With r²SCAN, we obtain for AlHf3Mn8 in Cm a density of electronic states at εF of 0.69 per eV per atom.
With r²SCAN, we obtain for LaMnNi4 in Cmmm a density of electronic states at εF of 0.63 per eV per atom.
Calculations on GeNb2Se6 in C2/m with r2SCAN+rVV10 yield a density of electronic states at εF of 0.37 per eV per atom.
With r2SCAN+rVV10, we obtain for Y4Bi2AsSe in P2/m a density of electronic states at εF of 0.26 per eV per atom.
Calculations on RuSc2Zn in Fm-3m with r²SCAN yield a density of electronic states at εF of 0.50 per eV per atom.
With r²SCAN, we obtain for Mg2Rh2Zn3 in C2/m a density of electronic states at εF of 0.26 per eV per atom.
With r²SCAN, we obtain for CaPt5Si2 in Immm a density of electronic states at εF of 0.31 per eV per atom.
Calculations on Pd7InGe2 in I4/mmm with r²SCAN yield a density of electronic states at εF of 0.30 per eV per atom.
With r²SCAN, we obtain for Al2MgPt2 in Pmmn a density of electronic states at εF of 0.41 per eV per atom.
With r²SCAN, we obtain for Pd6Cu5As in Immm a density of electronic states at εF of 0.29 per eV per atom.
With r²SCAN, we obtain for BaAg6Au6 in Immm a density of electronic states at εF of 0.25 per eV per atom.
With r²SCAN, we obtain for AlPd8Ta2 in Immm a density of electronic states at εF of 0.36 per eV per atom.
Calculations on La2Pt3CuP4 in P-4m2 with r²SCAN yield a density of electronic states at εF of 0.24 per eV per atom.
With r2SCAN+rVV10, we obtain for La6SeCl8 in R-3 a density of electronic states at εF of 0.49 per eV per atom.
With r²SCAN, we obtain for Mg2Ni3As in P63/mmc a density of electronic states at εF of 0.37 per eV per atom.
With r²SCAN, we obtain for Co3NiV12 in Pmmm a density of electronic states at εF of 0.72 per eV per atom.
With r²SCAN, we obtain for Au3Ge4La2Mg in P-4m2 a density of electronic states at εF of 0.37 per eV per atom.
With r²SCAN, we obtain for CaCu3Y2 in P4/mmm a density of electronic states at εF of 0.61 per eV per atom.
With r²SCAN, we obtain for α-SeTi2 a density of electronic states at εF of 0.63 per eV per atom.
With r2SCAN+U, we obtain for Br12Cs4In3Pu in Im-3m a density of electronic states at εF of 0.080 per eV per atom.
With r²SCAN, we obtain for AuBaPPd2 in P4/nmm a density of electronic states at εF of 0.58 per eV per atom.
With r2SCAN+rVV10, we obtain for Bi3Sn in R-3m a density of electronic states at εF of 0.37 per eV per atom.
Calculations on C8H4CuN4NiS4 in P42/mmc with r2SCAN+rVV10 yield a density of electronic states at εF of 0.097 per eV per atom.
Calculations on Ba6Ni25S27 in Pm-3m with r²SCAN yield a density of electronic states at εF of 0.72 per eV per atom.
Calculations on GaSi3Y3 in Imm2 with r²SCAN yield a density of electronic states at εF of 0.36 per eV per atom.
Calculations on Nd11Ni4In9 in Cmmm with r²SCAN yield a density of electronic states at εF of 0.57 per eV per atom.
With r²SCAN, we obtain for Cu3Y5 in P-1 a density of electronic states at εF of 0.99 per eV per atom.
With r²SCAN, we obtain for AlMoSc in Amm2 a density of electronic states at εF of 0.70 per eV per atom.
With r²SCAN, we obtain for RhSi3Y2 in P63/mmc a density of electronic states at εF of 0.27 per eV per atom.
Calculations on Cu3MgPt4 in Pmma with r²SCAN yield a density of electronic states at εF of 0.41 per eV per atom.
Calculations on La3P2Sb in Immm with r2SCAN+rVV10 yield a density of electronic states at εF of 0.057 per eV per atom.
With r2SCAN+rVV10, we obtain for PdPtSe4 in P2/m a density of electronic states at εF of 0.31 per eV per atom.